First-principles data

- rhombohedral tin arsenide Sn4As3 (R-3m): r²SCAN unit cell volume (hexagonal axes, 21 atoms) 533.4 Å³, volume per atom 25.40 Å³
- monoclinic C34H22S4 (C2/m): r2SCAN+D3(BJ) unit cell volume (120 atoms) 1286 Å³
- orthorhombic α-copper(I) thiocyanate: r2SCANh unit cell volume (Z = 8) 521.3 Å³, volume per atom 16.29 Å³
- tetragonal Sc-Au-Al compound Sc2AuAl (P4/mmm): GGA-PBEsol unit cell volume (4 atoms) 76.33 Å³, volume per atom 19.08 Å³
- GeSi9 (I-4m2): PW91 unit cell volume 420.9 Å³, number of formula units Z 2
- monoclinic scandium indium yttrium nitride Sc3In3Y2N8 (Pm): r²SCAN unit cell volume 204.0 Å³, number of formula units Z 1, volume per atom 12.75 Å³
- tetragonal erbium magnesium germanide Er2MgGe2 (P4/mbm): r²SCAN unit cell volume 215.8 Å³, number of formula units Z 2
- hexagonal Zr-Fe-Pb compound Zr6FePb2 (P-62m): r²SCAN unit cell volume (9 atoms) 199.3 Å³
- tetragonal Rh-Cu-In compound Rh4CuIn3 (P4/mmm): r²SCAN unit cell volume 124.2 Å³, number of formula units Z 1
- tetragonal MgCuTeF (P4/nmm): SCAN+rVV10 unit cell volume 130.3 Å³, number of atoms in the cell 8
- monoclinic BiAl(BO3)2 (C2): r2SCAN+rVV10 unit cell volume 244.4 Å³, number of formula units Z 2
- SrPb2CrCl8 (P2/m): r2SCAN+U+rVV10 unit cell volume 349.6 Å³, number of formula units Z 1, volume per atom 29.13 Å³
- hexagonal Ru-Pt compound Ru9Pt (P-6m2): GFN1-xTB (tight binding) unit cell volume 145.6 Å³, number of atoms in the cell 10, volume per atom 14.56 Å³
- ZnPbTe2 (P4/mmm): SG4 unit cell volume 112.5 Å³, number of formula units Z 1
- monoclinic Sr2Si3O8 (C2/m): r²SCAN unit cell volume 295.0 Å³, number of formula units Z 2
- tetragonal In2TiFCl4 (P4/mmm): GGA-PBEsol unit cell volume 205.4 Å³, number of formula units Z 1
- monoclinic Sc15Hf6Hg4Cd2B36 (C2/m): r²SCAN unit cell volume (126 atoms) 1468 Å³
- cubic barium gallium tantalum oxide Ba2GaTaO6 (Fm-3m): GGA-PBEsol unit cell volume (40 atoms) 518.5 Å³
- Ru3Rh (Pmm2): GGA-PBEsol unit cell volume (Z = 1) 53.51 Å³
- orthorhombic Ti-Mo-Pt compound Ti3MoPt (Cmcm): GGA-PBEsol unit cell volume 303.9 Å³, number of atoms in the cell 20, volume per atom 15.19 Å³
- NbCo2Ir (Fm-3m): PET-OMat-S (machine-learned potential) unit cell volume 216.1 Å³, number of formula units Z 4, volume per atom 13.51 Å³
- PdPtOTe (Pmm2): GGA-PBEsol unit cell volume 74.13 Å³, number of formula units Z 1, volume per atom 18.53 Å³
- orthorhombic In3AsSb2 (Imm2): PET-MAD-S 1.6+D3(BJ) (machine-learned potential) unit cell volume (12 atoms) 385.3 Å³, volume per atom 32.11 Å³
- Ta4AlC3 MAX phase: PBE+D3 unit cell volume (16 atoms) 200.8 Å³, volume per atom 12.55 Å³